Computed values

SrBi2Ta2O9(100) [Cmc2_1]/GaP(100) [F-43m]
functional: r²SCAN+rVV10
d_min (film–substrate): 1.95 angstrom
interface dipole: -0.52 eV

Nb3B2(100) [P4/mbm]/SiO2(10-10) [P3_221]
functional: r²SCAN+rVV10
d_min (film–substrate): 1.92 angstrom

P-421c Pd4Se(100) on Fd-3m Si(100), fit 3
functional: r²SCAN+rVV10
d_min (film–substrate): 2.30 angstrom
interface dipole: 0.273 eV

AuSn4(010) [Ccce]/BN(0001) [P6_3/mmc], coincidence cell 2
functional: r²SCAN+rVV10
d_min (film–substrate): 3.20 angstrom
interface dipole: 0.434 eV